{"formula": "LaRuGa3", "sg": "Pm-3m, No. 221", "xc": "DFT-r2SCAN", "unscreened plasma energy of free electrons [eV]": 2.97, "lowest plasmon [eV]": 14.03, "sunlight absorbed by an opaque piece [%]": 45, "daylight through a 10 nm film [%]": 21, "mean interband ε2 from 800 to 2500 nm": 34}
{"formula": "V4WFe", "sg": "P4/mmm", "xc": "DFT-r2SCAN", "unscreened plasma energy of free electrons [eV]": 4.73, "least unscreened plasma energy over polarisations [eV]": 3.10, "lowest plasmon [eV]": 12.83, "plasmonic quality −ε1/ε2 at 633 nm": 0.01, "sunlight absorbed by an opaque piece [%]": 36, "daylight through a 10 nm film [%]": 17}
{"formula": "V4Sn2CN", "sg": "P-3m1, No. 164", "xc": "DFT-r2SCAN", "unscreened plasma energy of free electrons [eV]": 3.54, "least unscreened plasma energy over polarisations [eV]": 2.30, "lowest plasmon [eV]": 16.71, "sunlight absorbed by an opaque piece [%]": 45, "daylight through a 10 nm film [%]": 26, "width of hyperbolic range [eV]": 0.00}
{"formula": "Ca2AuIn3", "sg": "Pmm2", "xc": "DFT-r2SCAN", "unscreened plasma energy of free electrons [eV]": 4.96, "least unscreened plasma energy over polarisations [eV]": 3.38, "lowest plasmon [eV]": 11.18, "plasmonic quality −ε1/ε2 at 633 nm": 0.41, "sunlight absorbed by an opaque piece [%]": 36, "daylight through a 10 nm film [%]": 27}
{"formula": "AgInBi", "sg": "F-43m, No. 216", "xc": "r2SCAN+rVV10", "unscreened plasma energy of free electrons [eV]": 7.31, "lowest plasmon [eV]": 11.41, "plasmonic quality −ε1/ε2 at 633 nm": 1.4, "sunlight absorbed by an opaque piece [%]": 24, "daylight through a 10 nm film [%]": 28, "mean interband ε2 from 800 to 2500 nm": 32}
{"formula": "AgAuZn6", "sg": "R-3, No. 148", "xc": "DFT-r2SCAN", "unscreened plasma energy of free electrons [eV]": 7.25, "lowest plasmon [eV]": 11.44, "plasmonic quality −ε1/ε2 at 633 nm": 0.38, "sunlight absorbed by an opaque piece [%]": 27, "daylight through a 10 nm film [%]": 14, "width of hyperbolic range [eV]": 0.00}
{"formula": "SrNi2Ga3", "sg": "Cmcm, No. 63", "xc": "DFT-r2SCAN", "unscreened plasma energy of free electrons [eV]": 3.60, "least unscreened plasma energy over polarisations [eV]": 3.37, "lowest plasmon [eV]": 13.68, "sunlight absorbed by an opaque piece [%]": 45, "daylight through a 10 nm film [%]": 30, "width of hyperbolic range [eV]": 0.00}
{"formula": "Sc5IrAu4", "sg": "P4/mmm, No. 123", "xc": "DFT-r2SCAN", "unscreened plasma energy of free electrons [eV]": 5.42, "least unscreened plasma energy over polarisations [eV]": 4.67, "lowest plasmon [eV]": 12.13, "plasmonic quality −ε1/ε2 at 633 nm": 0.60, "sunlight absorbed by an opaque piece [%]": 40, "daylight through a 10 nm film [%]": 58}